Calculated properties

| formula | method | remark | electronic dielectric constant | static dielectric constant |
|---|---|---|---|---|
| amorphous Si58Al15B14Sr13 oxynitride with 50% N | r2SCAN+rVV10 | a learned potential made the glass | 3.22 | 9.04 |
| amorphous Zn58Ga32Si10 oxide | r2SCAN+rVV10 | a learned potential made the glass | 3.59 | 10.7 |
| amorphous Sb28Ge10Se52S10 | r2SCAN+rVV10 | a learned potential made the glass | 8.20 | 17.9 |